Simulation summary

1. Sr2Pt2Cd in Immm, no. 71: DFT-PBE volume of the unit cell 254.9 Å³, number of atoms in the cell 10
2. KMgAlIrO6 in P312: r²SCAN+rVV10 conventional cell volume (Z = 1) 141.2 Å³, volume per atom 14.12 Å³
3. Hg2Cd2Se2TeS in P1, no. 1: hybrid DFT (HSE06) cell volume 237.9 Å³, number of atoms in the cell 8
4. BeGa2SiN4 in I-4, no. 82: DFT (r2SCAN) cell volume V (Z = 2) 155.8 Å³
5. C16H4Cl4N4 in P-1, no. 2: HSE06+D3 unit cell volume (Z = 1) 368.5 Å³
6. Pb3Se4 in C2, no. 5: r²SCAN+rVV10 conventional cell volume 4426 Å³, number of formula units Z 22
7. SrZr3CS5 in Cmcm, no. 63: DFT (r2SCAN) cell volume V (Z = 4) 1026 Å³
8. ScMnPb in P63/mmc: HISS (remark: doubtful) volume of the unit cell (Z = 2) 132.9 Å³
9. Ag2B2S2TeSe in C2, no. 5: rev-vdW-DF2 cell volume V (16 atoms) 298.4 Å³
10. TiNbO4 in P-4m2, no. 115: DFT-PBEsol unit cell volume (Z = 1) 60.31 Å³, volume per atom 10.05 Å³
11. MgZrN2 in R-3m: BLYP unit cell volume (hexagonal axes, Z = 3) 142.9 Å³
12. platinum monosilicide in Pm-3m, no. 221: DFT (r2SCAN) unit cell volume 28.53 Å³, number of atoms in the cell 2, volume per atom 14.26 Å³
13. VRh2Pd2 in Cmmm, no. 65: DFT (r2SCAN) unit-cell volume 279.6 Å³, number of atoms in the cell 20
14. Sc3RhPd2Al3 in P-62m: DFT (r2SCAN) volume of the unit cell (9 atoms) 156.6 Å³
15. Ni2Cu3Ga8 in R-3m, no. 166: DFT (r2SCAN) unit cell volume (hexagonal axes, 39 atoms) 567.1 Å³
16. K3AgTe5 in P2/m, no. 10: r²SCAN+rVV10 unit cell volume 330.5 Å³, number of formula units Z 1
17. HgAlSBr in P3m1: DFT (r2SCAN) unit-cell volume 112.7 Å³, number of atoms in the cell 4
18. Au2SnBi in Cm, no. 8: DFT-PBEsol volume of the conventional unit cell 762.5 Å³, number of formula units Z 8
19. Sn3SeTeS in C2, no. 5: DFT-PBEsol unit cell volume (Z = 2) 323.7 Å³, volume per atom 26.98 Å³
20. Rb3U2NpO9 in P-3m1, no. 164: r²SCAN+U unit cell volume 243.3 Å³, number of atoms in the cell 15, volume per atom 16.22 Å³
21. Ta3Mo in I4/mmm, no. 139: r²SCAN+SOC conventional cell volume (16 atoms) 277.1 Å³
22. Cd2ZnTe3 in Cc: r²SCAN+rVV10 cell volume (24 atoms) 774.5 Å³
23. TaW in Fd-3m: DFT-PBEsol conventional cell volume 263.7 Å³, number of formula units Z 8
24. calcium disulphide in Cmcm, no. 63: SevenNet-l3i5 (machine-learned potential) unit cell volume 284.8 Å³, number of formula units Z 4
25. InGaP2 in P3m1: MACE-MPA-0 (machine-learned potential) cell volume 380.0 Å³, number of formula units Z 4
26. Sr2CuAsO in P21/m: DFT (r2SCAN) unit cell volume 212.0 Å³, number of formula units Z 2, volume per atom 21.20 Å³
27. vanadocene (C10H10V): r²SCAN+rVV10 cell volume V 391.4 Å³, number of atoms in the cell 42
28. La2AuGe in Fm-3m, no. 225: DFT-PBEsol conventional cell volume 410.3 Å³, number of atoms in the cell 16, volume per atom 25.64 Å³
29. Yb3BiRu4O14 in R-3m, no. 166: DFT (r2SCAN) cell volume V (hexagonal axes) 785.4 Å³, number of atoms in the cell 66, volume per atom 11.90 Å³
30. Sc3RuPt2 in P4/mmm, no. 123: hybrid DFT (HSE06) unit cell volume 102.7 Å³, number of atoms in the cell 6
31. Rb3TaO4 in R3m, no. 160: DFT (r2SCAN) unit cell volume (hexagonal axes, Z = 3) 529.4 Å³
32. MgCoAlB6 in Pmma: DFT (r2SCAN) cell volume 150.8 Å³, number of formula units Z 2